Within r²SCAN+rVV10, C7H6AgClO3 in C2/c is found to have a distance to the convex hull of 238 meV per atom, an atomisation energy per atom of 4.87 eV atom⁻¹ and a theoretical density of 2.41 g/cm^3. Within r²SCAN+rVV10, CsYbBr3 in Pm-3m is found to have a distance to the convex hull of 0.0 meV per atom, an atomisation energy per atom of 3.67 eV atom⁻¹, a theoretical density of 5.02 g/cm^3 and a formation enthalpy with spin-orbit coupling of -2.151 eV atom⁻¹. KVO2(SO4) in P212121 was studied in r²SCAN, where its distance to the convex hull equals 0.0 meV per atom, its atomisation energy per atom equals 4.92 eV atom⁻¹ and its theoretical density equals 2.89 g/cm^3. Within r²SCAN, Ag$_{2}$F$_{5}$ in P$\bar{1}$, triclinic is found to have a distance to the convex hull of 0.0 meV per atom, an atomisation energy per atom of 2.70 eV atom⁻¹ and a theoretical density of 5.29 g/cm^3. SrCo$_{2}$(PO$_{4}$)$_{2}$ in P$\bar{1}$, triclinic was studied in r²SCAN+U, where its distance to the convex hull equals 0.0 meV per atom and its theoretical density equals 3.71 g/cm^3. MgZrN$_{2}$ in R$\bar{3}$m, rhombohedral was studied in r²SCAN, where its distance to the convex hull equals 11 meV per atom, its atomisation energy per atom equals 5.84 eV atom⁻¹ and its theoretical density equals 5.20 g/cm^3. Within r²SCAN+rVV10, Sn3S2I2 in C2/m is found to have a distance to the convex hull of 62 meV per atom, an atomisation energy per atom of 3.25 eV atom⁻¹, a theoretical density of 5.07 g/cm^3 and a formation enthalpy with spin-orbit coupling of -0.455 eV atom⁻¹. Ba$_{3}$MnTa$_{4}$O$_{15}$ in P4/mbm, tetragonal was studied in r²SCAN+U, where its distance to the convex hull equals 24 meV per atom, its theoretical density equals 7.70 g/cm^3 and its formation enthalpy with spin-orbit coupling equals -3.172 eV atom⁻¹. Rb2KSnF8 in P2/m was studied in r²SCAN, where its distance to the convex hull equals 59 meV per atom, its atomisation energy per atom equals 3.76 eV atom⁻¹, its theoretical density equals 3.42 g/cm^3 and its formation enthalpy with spin-orbit coupling equals -2.701 eV atom⁻¹. Within r²SCAN+rVV10, C$_{8}$H$_{7}$NO$_{3}$S in P2$_{1}$/m, monoclinic is found to have a distance to the convex hull of 262 meV per atom, an atomisation energy per atom of 4.99 eV atom⁻¹ and a theoretical density of 1.62 g/cm^3. Experiment gives Ag2O (Pn-3m) a cohesive energy of 849.32 kJ/mol, or 2.9342 eV per atom (298 K). Experiment gives Ag2O (cubic, Pn-3m) a density of 7.14 g/cm³ (289.65 K). Within r²SCAN, Ag2O in Ibam is found to have a distance to the convex hull of 16 meV per atom, an atomisation energy per atom of 2.99 eV atom⁻¹ and a theoretical density of 7.76 g/cm^3. Ca5Sn2Sb in I4/mcm was studied in r²SCAN, where its distance to the convex hull equals 10 meV per atom, its atomisation energy per atom equals 3.33 eV atom⁻¹, its theoretical density equals 3.72 g/cm^3 and its formation enthalpy with spin-orbit coupling equals -0.896 eV atom⁻¹.